Calculated properties

compound  space group  system  functional  remark  result
W₃Se₃S₂Te  Cm  [100]–[010] shear strain: +6.75%  HSE06+D3  -  calculated minimum direct band gap 1.837 eV; median of the energy distribution of optical transitions 5.086 eV; strain-induced change in total energy 24.69 meV atom⁻¹; shearing stress 5.822 GPa
Y₈C₄Bi(110) surface  C2/m  6.9 Å thick film  DFT-HSE06  doubtful: the gap is so narrow that the bands may be crossed or inverted  calculated minimum direct band gap 0.145 eV